At the r²SCAN level, CuGa3As2Te2 (C2) shows a unit-cell volume (16 atoms) of 401.4 Å³.

At the PET-OMat-S (machine-learned potential) level, Ta2Al3C4 (P63/mmc) shows a volume of the unit cell (Z = 2) of 203.7 Å³ and a volume per atom of 11.32 Å³.

According to PBEsol, IrAsTe (P213) has a cell volume V (Z = 4) of 234.7 Å³.

According to HSE06, RuIr5Ta2C4 (I4/mmm) has a cell volume V (Z = 2) of 277.4 Å³.

At the r²SCAN level, Zn3Si2GeP6 (C2) shows a unit-cell volume of 460.5 Å³ and a number of formula units Z of 2.

According to PBEsol, ZnCaP (C2/m) has a unit cell volume (Z = 4) of 245.8 Å³.

According to HSE06, Sn2Rb2O3 (R-3m) has a volume of the unit cell (hexagonal axes) of 496.9 Å³ and a number of atoms in the cell of 21.

According to PBEsol, NbHf3N4 (Pm-3m) has a volume of the conventional unit cell (8 atoms) of 89.60 Å³.